Simulation summary

We ran HSE06 on the point defect H_i in tetragonal SrTiO3 (remark: By its imaginary polar vibration the perfect crystal would distort at 0 K, and these numbers are for the undistorted form) and found that its transition level above valence band (+1/0) is 3.39 eV and its transition level below conduction band (+1/0) is 0.00 eV.

We ran r2SCAN+rVV10 on KTlCaCl6 (space group P-31c) and found that its energy above hull is 14 meV/atom, its cohesive energy is 3.36 eV/atom, its density is 3.04 g/cm³ and its formation energy with spin-orbit coupling is -1.861 eV/atom.

When Ir2Cu3Al3 (space group P-62m, no. 189) is calculated with optB88-vdW, the volume is 14.2 Å³/atom.

When SrHgBe2F8 (space group C2/m, no. 12) is calculated with r2SCAN, the electrons per atom (filled shells, Hg 5d) is 9.9, the band centre from the valence band top (filled shells, Hg 5d) is -3.23 eV, the electrons per atom (filled shells, F 2p) is 5.7 and the band centre from the valence band top (filled shells, F 2p) is -2.18 eV.

We ran r2SCAN on Ta3Mo5 (space group Immm, no. 71) and found that its unscreened plasma energy of free electrons is 6.80 eV, its least unscreened plasma energy over polarisations is 5.70 eV, its lowest plasmon is 11.28 eV, its plasmonic quality −ε1/ε2 at 633 nm is 0.11, its sunlight absorbed by an opaque piece is 35 % and its daylight through a 10 nm film is 17 %.

When C10H8Cl2Cu2N2 (space group P21/c, no. 14) is calculated with r2SCAN+rVV10, the bulk modulus is 19 GPa.

When YIn on GaAs(110) is calculated with r2SCAN, the interface energy is -0.73 J/m².

When the point defect Li_Ca in huntite (CaMg3(CO3)4) (in the growth that favours it most) is calculated with r2SCAN with HSE06 band edges (remark: further charges may be stable), the formation energy with Fermi level in mid gap is -0.55 eV.

We ran r2SCAN+U on a learned potential's paths on interstitial O diffusion in CaTi2O4 (space group Cmcm, no. 63) (ion charge: -2, path: the easiest) and found that its migration barrier is 0.40 eV.

We ran PBE on cubic KMnF3 and found that its spin moment of Mn is 4.14 μB. In experiments on KMnF3 (Pm-3m), the ordered moment is 5.1 μB (perovskite, for Mn, neutron diffraction).

When SrMg2Ga6 (space group Immm, no. 71) is calculated with r2SCAN, the reflectance (450 nm) is 63 %, the reflectance (550 nm) is 63 %, the reflectance (633 nm) is 60 % and the reflectance (650 nm) is 59 %.

We ran HSE06 on SrCa2LaNi (space group P4/mmm, no. 123) and found that its lowest optical phonon at the zone centre (negative if imaginary) is 58.49 cm⁻¹.

We ran PBEsol on a LaRh2B2(105) slab (space group I4/mmm, no. 139) and found that its work function is 3.19 eV.

We ran r2SCAN on TaWRh6 (space group P4/mmm, no. 123) and found that its states at the Fermi level per eV per atom of its element (Ta 5d) is 0.19, its states at the Fermi level per eV per atom of its element (W 5d) is 0.32 and its states at the Fermi level per eV per atom of its element (Rh 4d) is 0.60.

When PdPt2Ag6 (space group C2/m, no. 12) is calculated with r2SCAN, the nearest neighbours (Pt–Pt) is 2.74 Å, the nearest neighbours (Ag–Ag) is 2.76 Å, the nearest neighbours (Pt–Ag) is 2.76 Å and the nearest neighbours (Pd–Ag) is 2.79 Å.

We ran r2SCAN on MgCu2-type CeNi2 and found that its electrons per atom (filled shells, Ce 5d) is 2.7, its band centre from the Fermi level (filled shells, Ce 5d) is -2.86 eV, its electrons per atom (filled shells, Ce 4f) is 1.1, its band centre from the Fermi level (filled shells, Ce 4f) is -1.07 eV, its electrons per atom (filled shells, Ni 3d) is 8.8 and its band centre from the Fermi level (filled shells, Ni 3d) is -2.24 eV.

When W on Si's site in amorphous Si3N4 (mean over sites) is calculated with r2SCAN (remark: the same calculation in HSE06 failed its lab check in oxides; a learned potential made the glass), the transition level above valence band (+2/+1) is 0.40 eV, the transition level above valence band (+1/0) is 1.37 eV, the transition level above valence band (0/-1) is 1.99 eV and the transition level above valence band (+1/-1) is 1.68 eV.

When monoclinic tantalum ditelluride (20-1)/cubic boron phosphide (111)B is calculated with r2SCAN+rVV10, the shortest distance across is 3.26 Å and the interface dipole is -0.92 eV.

We ran r2SCAN on HfTi3Fe2 (space group P4/mmm, no. 123) and found that its net magnetic moment is 0.06 μB/atom.

When LaNiPtSb2 (space group P4/nmm, no. 129) is calculated with r2SCAN, the mean Bader basin volume (La) is 22.2 Å³, the mean Bader basin volume (Ni) is 15.4 Å³, the mean Bader basin volume (Pt) is 22.9 Å³ and the mean Bader basin volume (Sb) is 23.4 Å³.

When Sc2Pd9Sb (space group P4/mmm, no. 123) is calculated with r2SCAN, the resistivity times mean free path along worst axis is 51.8 ×10⁻¹⁶ Ω m².

When Ba2Cu(PO4)2 (space group C2/m, no. 12) is calculated with r2SCAN, the shear modulus is 26.9 GPa, the Young's modulus is 71.4 GPa, the Poisson ratio is 0.32, the density is 4.21 g/cm³, the hydrostatic bulk modulus is 65.7 GPa and the universal anisotropy index is 1.6.

When K3Tb(PO4)2 (space group P21/m, no. 11) is calculated with r2SCAN, the bulk modulus is 61 GPa.

When C10H20N2O6 (space group P21/c, no. 14) is calculated with r2SCAN+rVV10, the field gradient Vzz (N) is -3.68 ×10²¹ V/m², the field gradient's asymmetry (N) is 0.81, the quadrupole coupling size (N) is 1.82 MHz and the highest NQR line (N) is 1.73 MHz.